Q: What does r²SCAN give for LiSi11B6 (Cmce, No. 64)?
A: The unit-cell volume is 2195 Å³ and the number of atoms in the cell is 144.

Task: estimate the r2SCAN+U result for Rb4CuCo2O7 (P-1, No. 2).
Answer: unit-cell volume (Z = 1) 273.0 Å³

Task: estimate the r²SCAN result for caesium magnesium phosphate (P-3, No. 147).
Answer: unit-cell volume 234.2 Å³, number of atoms in the cell 14 and volume per atom 16.73 Å³

Q: What does GGA-PBEsol give for ordered Mg0.25Cd0.25Zn0.5Se (P-42m, No. 111)?
A: The unit-cell volume is 197.1 Å³, the number of atoms in the cell is 8 and the volume per atom is 24.64 Å³.

Q: What does MACE-MPA-0 (machine-learned potential) give for NaNO3 (Pmmn)?
A: The unit-cell volume is 134.3 Å³, the number of atoms in the cell is 10 and the volume per atom is 13.43 Å³.

Q: What does LAK give for Mg2SeTe (P3m1, No. 156)?
A: The unit-cell volume is 121.7 Å³ and the number of formula units Z is 1.

Q: What does GGA-PBEsol give for B2 magnesium monoxide?
A: The unit-cell volume is 18.26 Å³, the number of formula units Z is 1 and the volume per atom is 9.131 Å³.

Q: What does r2SCAN+U give for MnFe2TiO6 (R3)?
A: The unit-cell volume (hexagonal axes, Z = 3) is 315.0 Å³ and the volume per atom is 10.50 Å³.

Q: What does PET-MAD-S 1.6 (machine-learned potential) give for MgCdSeTe (Cc)?
A: The unit-cell volume is 492.5 Å³ and the number of formula units Z is 4.

Q: What does r²SCAN give for Ni3ScF15 (P63/mcm)?
A: The unit-cell volume is 706.4 Å³, the number of formula units Z is 2 and the volume per atom is 18.59 Å³.

Task: estimate the r²SCAN result for Y12Co6Te (Im-3).
Answer: unit-cell volume 928.0 Å³ and number of atoms in the cell 38

Q: What does HSE06 give for BaLuPd2P2 (P-3m1)?
A: The unit-cell volume (Z = 1) is 125.9 Å³.

Q: What does LDA give for PbSn2CdS4 (P2/m, No. 10)?
A: The unit-cell volume (8 atoms) is 182.7 Å³.

Task: estimate the revPBE result for ordered PbGe0.5Sn0.5 (P3m1, No. 156).
Answer: unit-cell volume 307.0 Å³ and number of atoms in the cell 8

Task: estimate the HSE06 result for Pb2Co3VF12 (R3).
Answer: unit-cell volume (hexagonal axes) 1601 Å³, number of formula units Z 6 and volume per atom 14.82 Å³

Task: estimate the LDA result for CsLiSe (P4/nmm).
Answer: unit-cell volume (Z = 2) 159.2 Å³ and volume per atom 26.53 Å³